compound & symmetry & method & remark & result \\
\hline
orthorhombic Cr₃B₄ & Immm & r2SCAN+D3 & in its own antiferromagnetic order & magnetic moment 0.00 μB per formula unit \\
Ba4O3 & R-3m & rev-vdW-DF2 & - & magnetic moment 0.00 μB per formula unit \\
cubic ZrV₃Ru₄ & Im3̄m & GGA-PBEsol & another spin order may be lower & magnetic moment 1.48 μB per formula unit \\
tetragonal TlBi₂O₄Br & P4/nbm & r2SCAN+rVV10 & - & total spin moment 0.00 μB/formula unit \\
CaLaN3 & I41md & r²SCAN & - & total magnetization 0.00 μB per formula unit \\
orthorhombic ZrCuSi & Pnma & r²SCAN & - & net moment per formula unit 0.00 μB \\
RbBiO2 & C2/c & r2SCAN+rVV10 & - & total magnetization 0.00 μB per formula unit \\
tetragonal SrHg₃Ge & I4mm & r²SCAN & - & magnetic moment per formula unit 0.00 μB \\